Calculated properties

Crystal & Space group & Method & Result \\
\hline
trigonal SrMgPd$_{2}$Si$_{2}$ & P$\bar{3}$m1 & r2SCAN & interband ε2 (3 eV) 5.7; interband ε2 (5 eV) 6.7 \\
Sr2BiSe4 & Pbam & r2SCAN+rVV10 & interband ε2 (3 eV) 5.2; interband ε2 (5 eV) 6.4 \\
tetragonal Ba$_{2}$Rh$_{2}$GeSi & P4mm & r2SCAN+rVV10 & interband ε2 (0.5 eV) 15; interband ε2 (0.75 eV) 22; interband ε2 (1 eV) 27; interband ε2 (1.25 eV) 23; interband ε2 (1.5 eV) 18; interband ε2 (2 eV) 9.5 \\
Zr4ZnO2 & Cmcm & r2SCAN & interband ε2 (0.5 eV) 76; interband ε2 (0.75 eV) 49; interband ε2 (1 eV) 31; interband ε2 (1.25 eV) 26; interband ε2 (1.5 eV) 25; interband ε2 (2 eV) 19 \\